C8H14Cl2N10 [P-1] / r2SCAN+rVV10 / E_above_hull 231 meV/atom / cohesive energy (E_coh) 4.39 eV per atom / mass density 1.71 g/cm^3
GdSO₄Cl [P2₁/c, #14] / DFT (r2SCAN) / AFM ordering temperature (T_N) 0.90 K / T_MFA 1.4 K / asymptotic Curie temperature -0.70 K / magnon bandwidth 0.14 meV / highest magnon speed 0.039 km s⁻¹ / slowest spin-wave velocity v_sw 0.02 km s⁻¹
calcium uranium arsenide CaUAs₂ [R3̄m, #166] / r2SCAN+rVV10 / B_0 67 GPa
KIn2PaCl8 [P2/m] / r2SCAN+rVV10 / per-atom electron population of the occupied Pa(5f) states 1.6 / mean energy of the filled protactinium 5f states measured from the valence band edge -3.03 eV / per-atom electron population of the occupied Cl(3p) states 5.3 / mean energy of the filled chlorine 3p states measured from the valence band edge -3.12 eV
RhYTeO₆ [P3̄1c, #163] / DFT (r2SCAN) / static dielectric constant 12.2
antiperovskite BiCa₃N, neodymium-on-calcium substitution, growth conditions giving the lowest defect formation energy / r2SCAN with HSE06 band edges / formation energy at the VBM for charge state +1 -0.72 eV / formation energy at the VBM for charge state 0 0.33 eV
Hf-Ni-Rh compound Hf₂NiRh₅ [Pbam, #55] / DFT (r2SCAN) / ε″ (interband, 3 eV) 24 / ε″ (interband, 5 eV) 10
Zn2Ga5Al5 [C2/m] / DFT (r2SCAN) / per-atom electron population of the occupied Al(3p) states 2.2 / centre of gravity of the occupied Al 3p states with respect to the Fermi energy -4.29 eV
amorphous Hf52Si32La16 oxynitride with 20% N / r2SCAN+rVV10 (remark: a learned potential made the glass; this method failed its lab check; its conductivities tend to be low) / harmonic (Allen-Feldman) thermal conductivity at 100 K 0.348 W/(m K) / harmonic (Allen-Feldman) thermal conductivity at 150 K 0.465 W/(m K) / harmonic (Allen-Feldman) thermal conductivity at 200 K 0.552 W/(m K) / harmonic (Allen-Feldman) thermal conductivity at 250 K 0.617 W/(m K) / harmonic (Allen-Feldman) thermal conductivity at 400 K 0.727 W/(m K) / harmonic (Allen-Feldman) thermal conductivity at 500 K 0.764 W/(m K)
cubic RuSrO₃ / hybrid DFT (HSE06) (remark: doubtful: the run may have ended in a false, metastable or unconverged electronic or spin state) / electronic density of states near the Fermi level (within about 0.4 eV) 0.175 states/eV per atom / spin polarization around the Fermi energy -92.97 % / highest Γ-point phonon frequency of the simulation cell 574.2 cm⁻¹
Y-Rh-In compound Y₃Rh₄In₇ [C2/m, #12] / DFT (r2SCAN) / (ρλ)_max (worst transport axis) 37.0 ×10⁻¹⁶ Ω m²
Ta2Nb [P4/nmm] / DFT (r2SCAN) / lowest optical phonon frequency at Γ (imaginary shown as negative) 52.58 cm⁻¹
barium silver scandium oxide Ba₂AgScO₄ [P4/mmm, #123] / DFT (r2SCAN) / E_above_hull 0.0 meV/atom / cohesive energy (E_coh) 5.51 eV per atom / mass density 5.71 g/cm^3
RbF·H₂O [Pnma, #62] / DFT (r2SCAN) / V_zz(F) -2.27 ×10²¹ V/m² / asymmetry parameter η of the F EFG tensor 0.68
vanadium oxide V₂O₃ [P2₁/c, #14] / r2SCAN+U / spacing between the uppermost valence band and the next one of like spin 0.00 eV
lanthanum copper telluride La₆CuTe₂ [P6̄2m, #189] / r2SCAN+rVV10 / plasma frequency 2.04 eV / Fermi velocity v_F (rms) 2.43 ×10⁵ m/s / minimum plasma energy ħω_p 1.51 eV / largest principal plasma frequency 2.83 eV
scandium zirconium nitride Sc₅Zr₅N₄ [P3̄m1, #164], (101̄2) facet / DFT (PBEsol) / surface formation energy 1.71 J/m^2
1T-TaSe₂/1L ZrS₂ contact / r2SCAN+rVV10 / rigid work of separation 0.251 J/m^2 / equilibrium interlayer distance d_eq 3.335 Å / contact work function 4.824 eV
strontium lutetium oxide Sr₃Lu₄O₉ [R3, #146], hole carriers / r2SCAN+SOC (remark: The holes are so heavy that they may hop rather than move in bands, which the calculation assumes) / peak thermoelectric power factor per relaxation time at 300 K 7.4 ×10¹⁰ W/(m K² s) / peak thermoelectric power factor per relaxation time at 600 K 8.3 ×10¹⁰ W/(m K² s) / peak thermoelectric power factor per relaxation time at 900 K 7.8 ×10¹⁰ W/(m K² s)
Y₄CTe₃ [Cmmm, #65] / r2SCAN+rVV10 / per-atom electron population of the occupied Y(4d) states 2.1 / per-atom electron population of the occupied C(2p) states 3.4 / centre of gravity of the occupied C 2p states with respect to the Fermi energy -2.26 eV / per-atom electron population of the occupied Te(5s) states 1.6 / centre of gravity of the occupied Te 5s states with respect to the Fermi energy -12.23 eV / per-atom electron population of the occupied Te(5p) states 4.5
La-Ru-Sn compound La₄RuSn [C2/c, #15] / DFT (r2SCAN) / μ_Ru 0.06 μB
barium yttrium copper selenide BaYCuSe₃ [Cmcm, #63] / r2SCAN+rVV10 / V/N 25.5 A^3/atom
MgPb₄S₄Se [R3̄m, #166] / DFT (PBEsol) (remark: without LO-TO splitting) / maximum zone-center phonon frequency (no LO-TO splitting) 270 cm⁻¹
Ti-Ta-Mo compound TiTa₂Mo₆ [P3̄1m, #162] / DFT (r2SCAN) / V_zz(Ti) 1.65 ×10²¹ V/m² / asymmetry parameter η of the Ti EFG tensor 0.00 / unsigned quadrupole coupling constant (QCC) of Ti 9.86 MHz / position of the highest-frequency peak in the titanium NQR spectrum 2.11 MHz / V_zz(Mo) 0.95 ×10²¹ V/m² / asymmetry parameter η of the Mo EFG tensor 0.10
Mg2SnS3O [Cm] / DFT (PBEsol) / lowest optical phonon frequency at Γ (imaginary shown as negative) 73.36 cm⁻¹
Sc₃AsS₂(101̄0) surface [P3̄m1, #164], t_film = 9.6 Å / DFT (r2SCAN) / mean nearest-neighbour distance 2.540 Å / height difference between the highest and lowest nuclei in the film 8.483 Å / shortest nearest-neighbor distance 2.467 Å
scheelite WSrO₄, lithium-on-strontium substitution / r2SCAN with HSE06 band edges / 300 K emission peak width (FWHM) for capture of a CBM electron by the 0 charge state 0.65 eV
Hf-Mn-Au compound HfMnAu₆ [C2/m, #12] / DFT (PBEsol) / E_form -0.26 eV per atom
Y-Ni-Au compound Y₁₂Ni₆Au [Im3̄, #204] / DFT (r2SCAN) / electron count per formula unit in the interstitial region 1.36
rubidium erbium oxide RbErO₂ [R3̄m, #166], free carriers (electrons) / r2SCAN+SOC / peak thermoelectric power factor per relaxation time at 300 K 11 ×10¹⁰ W/(m K² s) / peak thermoelectric power factor per relaxation time at 600 K 30 ×10¹⁰ W/(m K² s) / peak thermoelectric power factor per relaxation time at 900 K 57 ×10¹⁰ W/(m K² s)
K2B12H12 [Fm-3], at 300 K / DFT (r2SCAN) / cubic anharmonic force as a percentage of the harmonic force at classical thermal displacements 16
W, dilute Te dopant / DFT (r2SCAN) / solution energy of Te on the W site 3.07 eV / enthalpy of solution of Te substituting for W at the solubility limit 3.25 eV / volume change per Te atom substituting for W 3.4 Å3 / Te–vacancy binding energy for Te on the W site 1.12 eV